DFT results

compound & symmetry & system & theory & remark & result \\
\hline
CaHf2Ni9 & C2/m & Pt substituting for Ni (site 2 of 3), 1 in 27 & OFR2 & doubtful & total magnetization of the cell 2.732 μ_B \\
Pt3 Te8 V1 & P$\bar{3}$m1, no. 164 & substitutional tantalum impurity at the platinum site (site 2 of 2), 1 out of 9 & HSE06+D3(BJ) & - & total magnetization of the cell 6.193 μ_B; largest atomic spin magnetic moment 2.072 μ_B \\